r2SCAN meta-GGA predicts that a neutral In vacancy in SrPtIn (Pnma) (In-rich) has an E_f (unrelaxed) of 2.14 eV and a total moment difference (final − initial) of 0.0 Bohr magnetons.